DFT results

NaCl-type neptunium monoantimonide by optB88-vdW → net moment 3.97 μB/formula unit
Ba2Cu3Si in P6/mmm by r²SCAN → magnetic moment 0.00 μB/formula unit
monoclinic Cs2W(O2)4 (cesium tetraperoxotungstate(VI)) in P21/c by r2SCANh → magnetic moment 0.00 μB per formula unit
SrZr2VN5 in P63/mmc by r²SCAN → total magnetic moment per formula unit 0.00 Bohr magnetons
tetragonal CaFeZnAs2 in P4/nmm by r²SCAN → total magnetic moment per formula unit 0.00 μB
rhombohedral Li2RuBr6 in R-3 by TM (remark: another spin order may be lower) → magnetic moment 2.00 μB/formula unit
cubic Na2MnH6 in Fm-3m by mTASK (remark: another spin order may be lower) → magnetic moment per formula unit 3.00 μB
γ′-tetracobalt nitride by r2SCAN+SOC → magnetic moment per formula unit 6.73 μB